DFT results

Formula  Space group  Method  Result
wolframite-type GaNbO₄  -  r²SCAN  heat capacity C_v at 50 K 10.8 J/(mol K); heat capacity C_v at 100 K 38.4 J/(mol K); heat capacity C_v at 200 K 85.2 J/(mol K); heat capacity C_v at 298 K 111.0 J/(mol K); heat capacity C_v at 600 K 137.4 J/(mol K); heat capacity C_v at 1000 K 145.2 J/(mol K)
SrMg₂Zn₂  C2/m  r²SCAN  energy above hull (E_hull) 28 meV per atom; cohesive energy E_c 1.78 eV/atom; density of states at the Fermi level 0.61 per eV per atom; Sommerfeld constant without mass enhancement 7.20 mJ/(mol K²); calculated density 3.54 g/cm³
SrCaAu₃  Cmcm  r²SCAN  energy above hull (E_hull) 6 meV per atom; cohesive energy E_c 3.65 eV/atom; density of states at the Fermi level 0.38 per eV per atom; Sommerfeld constant without mass enhancement 4.45 mJ/(mol K²); calculated density 9.35 g/cm³; formation energy per atom including spin-orbit coupling -0.810 eV/atom
LaAg₂As₂  I4/mmm  r²SCAN  energy above hull (E_hull) 122 meV per atom; cohesive energy E_c 3.73 eV/atom; density of states at the Fermi level 0.43 per eV per atom; Sommerfeld constant without mass enhancement 5.05 mJ/(mol K²); calculated density 7.74 g/cm³
Zr₈Sn₄CN₃  P3̄m1  r²SCAN  energy above hull (E_hull) 43 meV per atom; cohesive energy E_c 6.17 eV/atom; density of states at the Fermi level 0.38 per eV per atom; Sommerfeld constant without mass enhancement 14.6 mJ/(mol K²); calculated density 7.47 g/cm³; formation energy per atom including spin-orbit coupling -1.133 eV/atom
Zr₂Cd  I4/mmm  r²SCAN  S_vib at 50 K 14.7 J/(mol K); S_vib at 100 K 45.6 J/(mol K); S_vib at 200 K 90.0 J/(mol K); S_vib at 298 K 118.5 J/(mol K); S_vib at 600 K 169.8 J/(mol K); S_vib at 1000 K 207.9 J/(mol K)
Ba₂CoZnSe₆  Fm3̄m  PBEsol+DMFT  electronic specific-heat coefficient γ 46.31 mJ/(mol K²)
Sc₆Mg₇  R3̄m  r²SCAN  energy above hull (E_hull) 75 meV per atom; cohesive energy E_c 2.74 eV/atom; density of states at the Fermi level 1.18 per eV per atom; Sommerfeld constant without mass enhancement 36.0 mJ/(mol K²); calculated density 2.37 g/cm³
La₄SiBi₂  I4̄2d  r²SCAN+rVV10  energy above hull (E_hull) 19 meV per atom; cohesive energy E_c 4.84 eV/atom; density of states at the Fermi level 0.66 per eV per atom; Sommerfeld constant without mass enhancement 10.92 mJ/(mol K²); calculated density 7.35 g/cm³; formation energy per atom including spin-orbit coupling -1.002 eV/atom
CaMg₄Ge₃  P4/mmm  r²SCAN  energy above hull (E_hull) 37 meV per atom; cohesive energy E_c 2.99 eV/atom; density of states at the Fermi level 0.17 per eV per atom; Sommerfeld constant without mass enhancement 3.20 mJ/(mol K²); calculated density 3.37 g/cm³
CoNiPt2  Pmm2  PBEsol+DMFT  electronic specific-heat coefficient γ 51.60 mJ/(mol K²)
Au₇Al₅  C2/m  r²SCAN  energy above hull (E_hull) 64 meV per atom; cohesive energy E_c 3.80 eV/atom; density of states at the Fermi level 0.28 per eV per atom; Sommerfeld constant without mass enhancement 7.8 mJ/(mol K²); calculated density 12.48 g/cm³; formation energy per atom including spin-orbit coupling -0.331 eV/atom